When Sb2Ga2SSe5 (space group Cm) (+0.75% uniaxial strain along [001]) is calculated with HSE06+D3, the V/N is 24.7 Å³/atom.
When rhombohedral LaPd4GaAl2 (space group R-3m) is calculated with r2SCAN meta-GGA, the dNN(Pd–Ga) is 2.51 Å, the dNN(Pd–Al) is 2.55 Å and the dNN(La–Pd) is 3.16 Å.
We ran r2SCAN meta-GGA on orthorhombic Ba2Ni2Au (space group Immm) and found that its mean atoms-in-molecules (AIM) basin volume for Ba is 26.8 Å³, its mean atoms-in-molecules (AIM) basin volume for Ni is 20.3 Å³ and its mean atoms-in-molecules (AIM) basin volume for Au is 28.1 Å³.
When C_O (site 1 of 2) in paramelaconite (Cu4O3) (1 out of 12) is calculated with HSE06 hybrid DFT (remark: doubtful: it includes the strain energy of another functional's geometry), the ΔE_sub is 6.44 eV.
When rhombohedral CaPtF6 (space group R-3) is calculated with r2SCAN meta-GGA, the C11 is 30.8 GPa, the C12 is 0.9 GPa, the C13 is 19.5 GPa, the C33 is 51.4 GPa, the C44 is 30.0 GPa and the C14 is -13.5 GPa.
We ran r2SCAN meta-GGA on elpasolite Rb2KHoF6 (space group Fm-3m) and found that its V/N is 20.1 Å³/atom.
We ran r2SCAN meta-GGA on cubic ScFe3C (space group Pm-3m) and found that its enthalpy of formation is 0.00 eV/atom.
We ran r2SCAN + spin-orbit coupling on tetragonal VMnPd2 (space group P4/mmm) and found that its magnetocrystalline anisotropy K is -0.56 MJ/m³, its MCA energy is -0.10 meV per magnetic atom and its spin magnetisation is 0.34 T.
We ran r2SCAN+rVV10 on rhombohedral LaCo (space group R-3m) and found that its enthalpy of formation is 0.00 eV/atom.
When n-type conduction in rhombohedral LiSr3NbO6 (space group R-3c) is calculated with HSE06 + spin-orbit coupling, the S (600 K, doping 1e+18 cm⁻³) is -744 μV K⁻¹, the S (600 K, doping 1e+19 cm⁻³) is -545 μV K⁻¹, the S (600 K, doping 1e+20 cm⁻³) is -348 μV K⁻¹ and the S (600 K, doping 1e+21 cm⁻³) is -154 μV K⁻¹.
When hole transport in tetragonal Lu2Si2O7 (space group P4_32_12) is calculated with r2SCAN + spin-orbit coupling (remark: The holes are so heavy that they may hop rather than move in bands, which the calculation assumes), the S (900 K, doping 1e+18 cm⁻³) is 874 μV K⁻¹, the S (900 K, doping 1e+19 cm⁻³) is 676 μV K⁻¹, the S (900 K, doping 1e+20 cm⁻³) is 477 μV K⁻¹ and the S (900 K, doping 1e+21 cm⁻³) is 278 μV K⁻¹.
When trigonal PtAu6Zn10 (space group P-31m) is calculated with r2SCAN meta-GGA, the resistivity × MFP, worst axis is 16.1 ×10⁻¹⁶ Ω m².
We ran r2SCAN+rVV10 on rhombohedral CaAg3Te3 (space group R-3) and found that its mean atoms-in-molecules (AIM) charge on Ag is 0.14 e, its mean atoms-in-molecules (AIM) charge on Ca is 1.44 e and its mean atoms-in-molecules (AIM) charge on Te is -0.62 e.
We ran r2SCAN meta-GGA on BaCu2Ga (space group P63/mmc) and found that its L* is 83, its CIELAB a* is -5, its CIELAB b* is 16 and its CIELAB chroma C* is 17.
When cubic Pt7Ni (space group Fm-3m) (uniaxially strained by -3% along [111]) is calculated with HSE06 hybrid DFT (remark: doubtful: the cells may be in different spin or electronic states, so their differences needn't come from the stated change), the strain energy is -66.62 meV atom⁻¹ and the stress along the uniaxial loading direction (positive for tension) is -9.611 GPa.
We ran r2SCAN+rVV10 on monoclinic IrI4 (space group C2/m) and found that its distance to the convex hull is 55 meV atom⁻¹, its cohesive energy is 2.79 eV/atom, its crystallographic density Dx is 5.31 g cm⁻³ and its SOC-corrected formation energy is -0.080 eV/atom.